Task: estimate the r2SCAN result for the (001) surface plane of ZrCuCd (P4/nmm).
Answer: work function 3.6 eV

Q: What does HSE06 give for a (010) thin film of TaMoSi (about 12 Å thick ({100} on the underlying tetragonal axes), with V for the outermost Ta) (remark: doubtful)?
A: The work function is 3.8 eV.

Q: What does r2SCAN give for the (20-1) surface of Gd3Co2Ge4 (C2/m)?
A: The work function is 3.1 eV.

Task: estimate the r2SCAN result for the (10-11) surface plane of Sr2Rh3Ir (R-3m) (top layer Sr, then Rh2Ir).
Answer: work function 1.7 eV

Task: estimate the r2SCAN result for the (100) surface plane of Ag3Au3In (Ama2).
Answer: work function 4.6 eV

Q: What does HSE06 give for the (11-20) surface of BaPdZnAl (R3m) (4.4 Å film)?
A: The work function is 3.0 eV.

Q: What does r2SCAN give for the (100) surface plane of TaNi4Pd (F-43m) (top layer 2 Ni, then Ta)?
A: The work function is 4.8 eV.

Task: estimate the r2SCAN result for the (103) surface of SmMn2Ge2 (I4/mmm).
Answer: work function 3.9 eV

Q: What does r2SCAN give for the (100) surface plane of B20 manganese silicide (P213) (top layer MnSi, then MnSi)?
A: The work function is 4.4 eV.

Task: estimate the r2SCAN+rVV10 result for the (103) surface plane of BiIn2Te3 (Immm).
Answer: work function 4.3 eV

Q: What does r2SCAN give for a two-dimensional crystal of molybdenum(IV) telluride (+3.2% biaxial strain in its plane)?
A: The work function is 4.9 eV.

Task: estimate the PBEsol result for the (100) surface plane of TiCrN (P4/nmm) (5.9 Å film).
Answer: work function 3.6 eV